Computed values

dimorphite (As4S3), (031)-oriented surface; r2SCAN+rVV10; surface formation energy: 0.17 J/m²
(11-20) Bi1 N1 Sr3 surface [P63/mmc], 10.9 Å thick; HISS+SOC (remark: doubtful: it includes the strain energy of another functional's geometry); surface formation energy: 0.70 J/m²
ZnVO3 [Pnma], (100) surface, 10.2 Å film; DFT-HSE06 (remark: doubtful: it includes the strain energy of another functional's geometry); surface formation energy: 0.90 J/m²
sodium cadmium bismuth oxide (Na3CdBiO) [Cmcm], (010)-oriented surface; r2SCAN+rVV10; surface formation energy: 0.48 J/m²
Hf4NiIr intermetallic [I422], (110)-oriented surface; DFT-r2SCAN; surface formation energy: 2.09 J/m²
Ba3Sn5 [Cmcm], (221) surface; DFT-r2SCAN (remark: perhaps lowered by a distortion); surface formation energy: 0.49 J/m²
Ti3N [R-3c], (01-12) surface; DFT-r2SCAN; surface formation energy: 2.32 J/m²
Ru2TcGa [Fm-3m], (110) surface; DFT-r2SCAN; surface formation energy: 2.43 J/m²
Ti2RuCu2 intermetallic [I4/mmm], (001)-oriented surface; DFT (LDA); surface formation energy: 2.47 J/m²
(110) Br1 Cs1 Hg1 I2 surface [P21/m], 10.2 Å thick; DFT-HSE06; surface formation energy: 0.03 J/m²
ScMn2B2 [I4/mmm], (110) surface; DFT-r2SCAN; surface formation energy: 2.32 J/m²
scandium zirconium germanide (Sc2Zr3Ge4) [P41212], (100)-oriented surface; DFT-r2SCAN; surface formation energy: 1.63 J/m²
(11-20) Ge1 I3 surface [R-3]; r2SCAN+rVV10; surface formation energy: 0.13 J/m²
Lu2TiO5 [Ama2], (110) surface; DFT-r2SCAN; surface formation energy: 1.07 J/m²
cadmium zinc oxide (CdZn2O3) [Cmc21], (100)-oriented surface; DFT-r2SCAN; surface formation energy: 1.07 J/m²
LaZnSi [I-4m2], (100) surface, 8.5 Å film; MACE-MPA-0 (machine-learned potential); surface formation energy: 1.07 J/m²
niobium cobalt boride (NbCoB2) [Pnma], (210)-oriented surface; DFT-r2SCAN; surface formation energy: 2.71 J/m²
BSBr [P212121], (001) surface; r2SCAN+rVV10; surface formation energy: 0.12 J/m²
(01-12) C2 Li1 N4 Na3 surface [R-3]; DFT-r2SCAN; surface formation energy: 0.41 J/m²
manganese iron fluoride (MnFeF5) [Pnma], (101)-oriented surface; r2SCAN+U (remark: perhaps lowered by a distortion); surface formation energy: 0.40 J/m²
magnesium rhodium antimonide (Mg5Rh6Sb) [Immm], (100)-oriented surface; DFT-r2SCAN; surface formation energy: 1.72 J/m²
zirconium aluminum carbide (Zr2Al3C4) [P63/mmc], (10-10)-oriented surface, terminated by Al2C (out of Al4C4) over AlC2 (out of Zr2AlC2), 2 Zr (out of Zr2AlC2), Al2C3 (out of Al4C4) and Zr2AlC2; DFT-r2SCAN; surface formation energy: 2.16 J/m²
(10-13) Mo1 S2 Se2 W1 surface [P-6m2]; r2SCAN+rVV10 (remark: may be polar); surface formation energy: 1.22 J/m²
tin zirconium bromide (SnZrBr6) [R-3], (11-20)-oriented surface, 10.2 Å thick; rMS-RPBEl (remark: doubtful: it includes the strain energy of another functional's geometry); surface formation energy: 0.00 J/m²